We ran r2SCAN on orthorhombic Ca<sub>2</sub>GaAlO<sub>5</sub> (space group Ima2) (remark: signs depend on the cell's orientation) and found that its electrons' part of the Pockels coefficient (r13) is 0.33 pm/V, its electrons' part of the Pockels coefficient (r33) is -0.07 pm/V, its electrons' part of the Pockels coefficient (r51) is 0.35 pm/V, its electrons' part of the Pockels coefficient (r23) is 0.13 pm/V and its electrons' part of the Pockels coefficient (r42) is 0.13 pm/V.
When tetragonal In<sub>2</sub>SiTe (space group I-42d) is calculated with r²SCAN and r²SCAN+rVV10 (remark: signs depend on the cell's orientation), the electrons' part of the Pockels coefficient (r63) is 5.49 pm/V and the electrons' part of the Pockels coefficient (r41) is 5.53 pm/V.
When orthorhombic ZnGaON (space group Pmc2<sub>1</sub>) is calculated with r2SCAN (remark: signs depend on the cell's orientation), the electrons' part of the Pockels coefficient (r33) is 1.23 pm/V, the electrons' part of the Pockels coefficient (r23) is -0.34 pm/V, the electrons' part of the Pockels coefficient (r42) is -0.34 pm/V, the electrons' part of the Pockels coefficient (r13) is 0.00 pm/V and the electrons' part of the Pockels coefficient (r51) is 0.00 pm/V.
We ran r2SCAN on tetragonal CaAgScF<sub>6</sub> (space group P4<sub>2</sub>nm) (remark: signs depend on the cell's orientation) and found that its electrons' part of the Pockels coefficient (r33) is 0.16 pm/V, its electrons' part of the Pockels coefficient (r51) is 0.31 pm/V and its electrons' part of the Pockels coefficient (r13) is 0.33 pm/V.
We ran r²SCAN and r²SCAN+rVV10 on rhombohedral HgIn<sub>4</sub>P<sub>4</sub>S (space group R3m) (remark: signs depend on the cell's orientation) and found that its electrons' part of the Pockels coefficient (r22) is 2.87 pm/V, its electrons' part of the Pockels coefficient (r51) is 2.65 pm/V, its electrons' part of the Pockels coefficient (r13) is 2.72 pm/V and its electrons' part of the Pockels coefficient (r33) is -3.78 pm/V.
When triclinic Ag<sub>2</sub>CuPO<sub>4</sub> (space group P1) is calculated with r2SCAN (remark: signs depend on the cell's orientation), the electrons' part of the Pockels coefficient (r22) is -12.8 pm/V, the electrons' part of the Pockels coefficient (r61) is -4.83 pm/V, the electrons' part of the Pockels coefficient (r11) is 5.26 pm/V, the electrons' part of the Pockels coefficient (r43) is -5.81 pm/V, the electrons' part of the Pockels coefficient (r62) is 2.29 pm/V and the electrons' part of the Pockels coefficient (r51) is 3.08 pm/V.
When In3GaO6 (space group Cmc21) is calculated with r2SCAN (remark: signs depend on the cell's orientation), the electrons' part of the Pockels coefficient (r13) is -0.28 pm/V, the electrons' part of the Pockels coefficient (r23) is -0.24 pm/V, the electrons' part of the Pockels coefficient (r33) is 0.41 pm/V, the electrons' part of the Pockels coefficient (r42) is -0.23 pm/V and the electrons' part of the Pockels coefficient (r51) is -0.28 pm/V.
When Mg2InVN4 (space group Pmn21) is calculated with r2SCAN (remark: signs depend on the cell's orientation), the electrons' part of the Pockels coefficient (r51) is -1.00 pm/V, the electrons' part of the Pockels coefficient (r23) is -1.21 pm/V, the electrons' part of the Pockels coefficient (r13) is -0.95 pm/V, the electrons' part of the Pockels coefficient (r33) is 1.44 pm/V and the electrons' part of the Pockels coefficient (r42) is -1.02 pm/V.
When tetragonal ZnBeTe<sub>2</sub> (space group I-42d) is calculated with r²SCAN and r²SCAN+rVV10 (remark: signs depend on the cell's orientation), the electrons' part of the Pockels coefficient (r63) is -1.83 pm/V and the electrons' part of the Pockels coefficient (r41) is -1.87 pm/V.
When Sr6Nb2O11 (space group P1) is calculated with r2SCAN (remark: signs depend on the cell's orientation), the electrons' part of the Pockels coefficient (r22) is -0.21 pm/V, the electrons' part of the Pockels coefficient (r21) is -0.06 pm/V, the electrons' part of the Pockels coefficient (r62) is -0.06 pm/V, the electrons' part of the Pockels coefficient (r32) is 0.20 pm/V, the electrons' part of the Pockels coefficient (r61) is -0.07 pm/V and the electrons' part of the Pockels coefficient (r43) is 0.20 pm/V.
When monoclinic BaCa(BO<sub>3</sub>)F (BCBF) (space group Cm) is calculated with r2SCAN (remark: signs depend on the cell's orientation), the electrons' part of the Pockels coefficient (r23) is 0.46 pm/V, the electrons' part of the Pockels coefficient (r13) is -0.46 pm/V, the electrons' part of the Pockels coefficient (r51) is -0.49 pm/V, the electrons' part of the Pockels coefficient (r33) is -0.02 pm/V, the electrons' part of the Pockels coefficient (r31) is 0.07 pm/V and the electrons' part of the Pockels coefficient (r62) is 0.07 pm/V.
When Mg2GaSbN4 (space group Pmn21) is calculated with r2SCAN (remark: signs depend on the cell's orientation), the electrons' part of the Pockels coefficient (r33) is -0.01 pm/V, the electrons' part of the Pockels coefficient (r13) is 0.00 pm/V, the electrons' part of the Pockels coefficient (r23) is -0.35 pm/V, the electrons' part of the Pockels coefficient (r51) is 0.00 pm/V and the electrons' part of the Pockels coefficient (r42) is -0.32 pm/V.